First-principles data

Task: estimate the DFT-r2SCAN result for CuCrHfSe4 (space group Imma, orthorhombic) (remark: without scattering by spins).
Answer: lattice thermal conductivity κa at 300 K from r2SCAN BTE calculations 4.71 W/mK, b-axis lattice thermal conductivity at 300 K from the Boltzmann transport equation with r2SCAN 4.46 W/mK, lattice thermal conductivity along the c axis at 300 K (BTE, r2SCAN) 3.60 W/mK, isotropic average of the lattice thermal conductivity tensor at 300 K without isotopic disorder (phonon Boltzmann equation, r2SCAN meta-GGA) 4.28 W/mK and lattice thermal conductivity along the most conductive direction at 300 K (BTE, r2SCAN) 4.71 W/mK

Q: What does DFT-r2SCAN give for S70As30 glass (remark: a learned potential made the glass)?
A: The low-frequency dielectric constant is 7.62.

Q: What does DFT-r2SCAN give for amorphous Ta0.6Si0.4O2.3 on Si (remark: a learned potential made the glass; this method failed its lab check)?
A: The density ρ of the insulating film is 5.042 g/cm^3 and the ion-clamped dielectric constant of the insulator is 3.119.

Task: estimate the r2SCAN+U result for MnHfSb2O8 (space group Cmmm, orthorhombic) (temp. 300 K).
Answer: size of cubic forces relative to harmonic forces in per cent for classical thermal motion 14, 100 × τ_4ph⁻¹/τ_total⁻¹ for heat-carrying modes 4 and coherences' conductivity κC as a percentage of total lattice thermal conductivity 2

Q: What does DFT-r2SCAN give for TiV3Al2 (space group P4/nmm, tetragonal)?
A: The mean atoms-in-molecules (AIM) charge on Ti is 0.84 e, the mean atoms-in-molecules (AIM) charge on V is -0.01 e and the mean atoms-in-molecules (AIM) charge on Al is -0.41 e.

Task: estimate the DFT-r2SCAN result for ZnPb2HgS4 (space group P-42m) (on the lattice of ZnCd2HgS4).
Answer: wavenumber of the lowest-lying optical phonon at the Brillouin zone centre (negative if imaginary) -83.91 cm-1

Task: estimate the DFT-r2SCAN result for an isolated Sc impurity in iron monoaluminide (space group P4/mmm, tetragonal) (remark: it replaces Fe; with a chemical potential of -0.19 eV for the replaced atom).
Answer: impurity solution energy relative to its pure element 0.36 eV

Task: estimate the r2SCAN+rVV10 result for Na3La2PuTe6 (space group C2/m, monoclinic).
Answer: Pu–Te nearest-neighbor distance 3.16 angstrom, La–Te nearest-neighbor distance 3.22 angstrom and Na–Te nearest-neighbor distance 3.23 angstrom

Task: estimate the DFT-r2SCAN result for Pt4AgZn8 (space group Pmm2, orthorhombic).
Answer: platinum 5d density of states at the Fermi energy per eV per platinum atom 0.17, silver 4d density of states at the Fermi energy per eV per silver atom 0.037 and zinc 3d density of states at the Fermi energy per eV per zinc atom 0.006

Task: estimate the r2SCAN+U result for AgVTeO6 (space group P-31c, trigonal).
Answer: mean atomic volume 12.6 Å3/atom

Q: What does r2SCAN+rVV10 give for Sc2SbTe (space group P63/mmc)?
A: The bulk modulus B is 72 GPa.

Q: What does r2SCAN+rVV10 give for HfZrBi4 (space group I422, tetragonal)?
A: The electronic DOS at the Fermi energy is 0.23 per eV per atom.

Q: What does r2SCAN + SOC give for Fe2GaSi (space group Pm-3m, cubic)?
A: The Fe orbital moment for magnetization along the a axis is 0.009 μB.

Task: estimate the r2SCAN+rVV10 result for SrLaAsTe (space group R3m).
Answer: bulk modulus B 50 GPa

Q: What does DFT-r2SCAN give for WMo3 (space group R-3m, rhombohedral)?
A: The relative increase in electrical resistivity with temperature at 300 K is 0.38 % per K, the resistivity ρ at T = 77 K is 0.61 μΩ-cm, the 8 nm wire resistivity at 300 K along the best of three axes is 11 μΩ-cm, the electronic mean free path λ at T = 300 K weighted by contribution to the current is 14 nm, the Drude relaxation time at 300 K is 13 fs and the electronic contribution to the thermal conductivity at 300 K (Wiedemann–Franz law) is 130 W/mK.

Task: estimate the HSE06 + SOC result for Bi2Sn3Se6 (space group R-3m).
Answer: thermopower of the undoped material at 300 K assuming DOS-proportional scattering -88 μV K⁻¹, thermopower of the undoped material at 600 K assuming DOS-proportional scattering -48 μV K⁻¹ and thermopower of the undoped material at 900 K assuming DOS-proportional scattering -61 μV K⁻¹

Task: estimate the DFT-r2SCAN result for TaNiRh2 (space group P4/mmm).
Answer: mean atoms-in-molecules (AIM) charge on Ta 1.53 e, mean atoms-in-molecules (AIM) charge on Ni -0.16 e and mean atoms-in-molecules (AIM) charge on Rh -0.69 e

Task: estimate the PBEsol+DMFT at 600 K with a fixed double counting, paramagnetic result for Ni4Pt3 (space group R-3m, rhombohedral) (double counting: fixed, bands: pbesol, kelvin: 600).
Answer: paramagnetic DMFT band gap 0.0 eV, m*/m_DFT from DMFT 2.10, DMFT Sommerfeld coefficient Cel/T per formula unit 77.5 mJ/(mol K²), maximum persistent local moment μ_loc (one Cartesian component, paramagnetic DMFT) 0.46 μB and largest DMFT instantaneous local moment m_inst along the spin quantisation axis 1.06 μB

Task: estimate the DFT-r2SCAN result for Cs2BeH4 (space group Pnma).
Answer: ΔE_hull 0.0 meV per atom, cohesive energy (E_coh) 2.45 eV/atom and D_calc 3.42 g/cm^3

Task: estimate the DFT-r2SCAN result for the (10-11) surface plane of CaCuP (space group P6_3/mmc, hexagonal) (outermost layer half a plane of Ca, subsurface Cu).
Answer: isotropic surface stress f (tensile positive) -0.2 N/m

Q: What does DFT-r2SCAN give for Ag2B2SeS3 (space group C2, monoclinic)?
A: The C46 is -9.0 GPa.

Q: What does DFT-r2SCAN give for Hg2Pt2Ga (space group C2/c, monoclinic)?
A: The minimum pair distance r_min around Pt sites is 2.442 angstrom.

Q: What does DFT-PBEsol give for the (100) surface plane of ScZr3N4 (space group Pm-3m, cubic)?
A: The surface energy is 1.56 J/m2.

Task: estimate the DFT-r2SCAN result for SrLaPd10 (space group Pmmm).
Answer: mean atomic volume 18.5 Å3/atom